[rVV10] C10Cl4N4S4 [P21/c]: unit cell volume (Z = 2) = 734.9 Å³, volume per atom = 16.70 Å³
[Tersoff (force field)] Si₄C [Cm]: unit cell volume = 314.5 Å³, number of atoms in the cell = 20, volume per atom = 15.72 Å³